Experimentally, CaSiO3 (wollastonite (β), P-1) has a density of 2.9 g/cm³. When monoclinic CaSiO$_3$ in P2$_1$/c is calculated with r²SCAN+rVV10, the density is 3.18 g cm⁻³, the energy above the lowest-energy combination of other phases is 21 meV/atom and the cohesive energy is 6.41 eV atom⁻¹.
When rhombohedral CoNb in R-3m is calculated with r2SCAN, the density is 8.492 g cm⁻³, the mean nearest-neighbor separation is 2.758 Å, the a-axis length is 2.758 Å, the cell parameter along the c axis is 13.53 Å and the minimum nearest-neighbour distance for Co is 2.758 Å.
When GeS2 (orthorhombic, Fdd2) is measured, the density is 2.94 g/cm³ (single crystal). When GeS2 (phase not stated) is measured, the cohesive energy is 3.63 eV per atom (heats of formation). We ran r2SCAN on tetragonal GeS$_2$ in I-42d and found that its density is 1.57 g cm⁻³, its energy above the lowest-energy combination of other phases is 18 meV/atom and its cohesive energy is 3.62 eV atom⁻¹.
We ran r²SCAN+rVV10 on triclinic Ag2CuVO4 in P1 and found that its density is 6.26 g cm⁻³, its energy above the lowest-energy combination of other phases is 61 meV/atom and its cohesive energy is 4.67 eV atom⁻¹.